First-principles data

band alignment (HSE06, as a correction to r2SCAN+rVV10) run on triclinic TiZr3Sr4O12(001) slab in P-1, no. 2, against: InP (remark: from the mean of two faces 1.9 eV apart; about 1.5 eV more on a face of like energy) finished: HSE06 VBO for holes coming from InP = 0.20 eV